Within DFT-r2SCAN, LaPt2Ga3 (Cmcm, No. 63) is found to have a worst-axis ρ_0λ of 30.3 ×10⁻¹⁶ Ω m².

Within DFT-r2SCAN, W2Rh4Pt3 (C2/m, No. 12) is found to have a worst-axis ρ_0λ of 17.4 ×10⁻¹⁶ Ω m².

Within DFT-r2SCAN, YNiAl2 (Cmmm, No. 65) is found to have a worst-axis ρ_0λ of 33.1 ×10⁻¹⁶ Ω m².

Y2Ir3ZnGa4 (P-4m2, No. 115) was studied in DFT-r2SCAN, where its worst-axis ρ_0λ equals 42.3 ×10⁻¹⁶ Ω m².

Within DFT-r2SCAN, LaPt2InSi (P4/nmm, No. 129) is found to have a worst-axis ρ_0λ of 17.3 ×10⁻¹⁶ Ω m².

Within DFT-r2SCAN, KPt6AgB2 (P6/mmm, No. 191) is found to have a worst-axis ρ_0λ of 14.2 ×10⁻¹⁶ Ω m².

Within DFT-r2SCAN, Ba2Zn3 (Cmcm, No. 63) is found to have a worst-axis ρ_0λ of 36.9 ×10⁻¹⁶ Ω m².

Sc2MnSi2 (C2/m, No. 12) was studied in DFT-r2SCAN, where its worst-axis ρ_0λ equals 92.0 ×10⁻¹⁶ Ω m².

Within DFT-r2SCAN, Mg6Ir2Zn (P4_2/mnm, No. 136) is found to have a worst-axis ρ_0λ of 25.1 ×10⁻¹⁶ Ω m².

Within DFT-r2SCAN, ZrCo2Ga5 (I4/mmm) is found to have a worst-axis ρ_0λ of 25.5 ×10⁻¹⁶ Ω m² and a spin polarization of the current of 19 %.

Within DFT-r2SCAN, Sc2W2C3 (C2/m, No. 12) is found to have a worst-axis ρ_0λ of 40.3 ×10⁻¹⁶ Ω m².

Within DFT-r2SCAN, Sr3Ir4Ga2 (C2/m, No. 12) is found to have a worst-axis ρ_0λ of 108 ×10⁻¹⁶ Ω m².

MgRh2PtB (P4/mmm, No. 123) was studied in DFT-r2SCAN, where its worst-axis ρ_0λ equals 14.2 ×10⁻¹⁶ Ω m² and its spin polarization of the current equals -19 %.

Within DFT-r2SCAN, Y3Cu4Ge2Si2 (Immm, No. 71) is found to have a worst-axis ρ_0λ of 53.0 ×10⁻¹⁶ Ω m².

Ca2CePaP4 (P2/m, No. 10) was studied in DFT-r2SCAN, where its worst-axis ρ_0λ equals 176 ×10⁻¹⁶ Ω m² and its spin polarization of the current equals 9 %.

Within DFT-r2SCAN, Ni2IrZn (Cm, No. 8) is found to have a worst-axis ρ_0λ of 19.3 ×10⁻¹⁶ Ω m².

Within DFT-r2SCAN, CaPdSb (P-6m2, No. 187) is found to have a worst-axis ρ_0λ of 20.3 ×10⁻¹⁶ Ω m².

Within DFT-r2SCAN, CaCo3Rh3As4 (P-6m2, No. 187) is found to have a worst-axis ρ_0λ of 48.2 ×10⁻¹⁶ Ω m².

Ti3Ru4Ga (R-3m, No. 166) was studied in DFT-r2SCAN, where its worst-axis ρ_0λ equals 15.1 ×10⁻¹⁶ Ω m².

Within r2SCAN+U, Sr3TiTa2O9 (C2/m, No. 12) is found to have a worst-axis ρ_0λ of 54.5 ×10⁻¹⁶ Ω m².

TmCr2Si2 (I4/mmm, No. 139) was studied in DFT-r2SCAN, where its worst-axis ρ_0λ equals 25.9 ×10⁻¹⁶ Ω m².

Within DFT-r2SCAN, Tb4Ni10Ga21 (C2/m, No. 12) is found to have a worst-axis ρ_0λ of 73.1 ×10⁻¹⁶ Ω m².

Within r2SCAN+rVV10, BaCaBi (P4/nmm, No. 129) is found to have a worst-axis ρ_0λ of 114 ×10⁻¹⁶ Ω m² and a spin polarization of the current of 79 %.

Within DFT-r2SCAN, VCoIr2 (P4/mmm, No. 123) is found to have a worst-axis ρ_0λ of 13.4 ×10⁻¹⁶ Ω m².

MgAg8Al2 (C2/m, No. 12) was studied in DFT-r2SCAN, where its worst-axis ρ_0λ equals 13.6 ×10⁻¹⁶ Ω m².

Within DFT-r2SCAN, AuHf3N2 (P6_3/mmc, No. 194) is found to have a worst-axis ρ_0λ of 14.9 ×10⁻¹⁶ Ω m².

Hf4C3 (R-3m, No. 166) was studied in DFT-r2SCAN, where its worst-axis ρ_0λ equals 36.3 ×10⁻¹⁶ Ω m².

Ag6Ga3Al2 (R-3m, No. 166) was studied in DFT-r2SCAN, where its worst-axis ρ_0λ equals 15.1 ×10⁻¹⁶ Ω m².

NbMoB2 (Pmc2_1, No. 26) was studied in DFT-r2SCAN, where its worst-axis ρ_0λ equals 10.9 ×10⁻¹⁶ Ω m².

Within DFT-r2SCAN, Mg3Rh3In (R-3m, No. 166) is found to have a worst-axis ρ_0λ of 20.4 ×10⁻¹⁶ Ω m².

Pd2AgAu3 (P4/mmm, No. 123) was studied in DFT-r2SCAN, where its worst-axis ρ_0λ equals 15.0 ×10⁻¹⁶ Ω m².

NbW4Si10 (I4/mmm, No. 139) was studied in DFT-r2SCAN, where its worst-axis ρ_0λ equals 63.4 ×10⁻¹⁶ Ω m².